First-principles data

| formula | symmetry | case | method | result |
|---|---|---|---|---|
| MnPt2Zn | P4/mmm | - | r2SCAN meta-GGA | Im ε_inter at ħω = 0.5 eV 69; Im ε_inter at ħω = 0.75 eV 42; Im ε_inter at ħω = 1 eV 35; Im ε_inter at ħω = 1.25 eV 25; Im ε_inter at ħω = 1.5 eV 21; Im ε_inter at ħω = 2 eV 20 |
| Au3SbS3 | P2_1/c | - | r2SCAN+rVV10 | mean net atomic charge of Au from Bader analysis 0.16 e; mean net atomic charge of Sb from Bader analysis 1.20 e; mean net atomic charge of S from Bader analysis -0.56 e |
| Zr3Ni2Si4 | C2/m | - | r2SCAN meta-GGA | maximum ρλ over the transport axes 30.8 ×10⁻¹⁶ Ω m² |
| Sc6CuSn2 | P-62m | - | r2SCAN meta-GGA | volume dependence of the magnetic moment, ∂ln m/∂ln V -1.16; K 68.4 GPa |
| Ba6IrO | P-31m | - | r2SCAN+rVV10 | net magnetic moment μ 0.08 Bohr magnetons per atom |
| Rb3CmAt6 | C2 | - | r2SCAN+rVV10 | convex hull distance ΔE_hull 62 meV/atom; volumetric mass density 5.40 g/cc; net magnetisation 7 μB per formula unit; formation energy with SOC -1.244 eV/atom |
| ScPdCu | I4mm | - | r2SCAN meta-GGA | maximum ρλ over the transport axes 11.9 ×10⁻¹⁶ Ω m² |
| Ag3TaS4 | P-43m | W on Ta's site | r2SCAN+rVV10 with HSE06 band edges | ZPL of the conduction-band-to-defect transition (initial charge state +1) 1.53 eV; reorganisation energy λ for electron capture by a centre of charge +1 0.07 eV; luminescence peak if a centre of charge +1 captures an electron radiatively 1.45 eV; full width at half maximum of the emission band at 300 K for electron capture at charge +1 0.14 eV |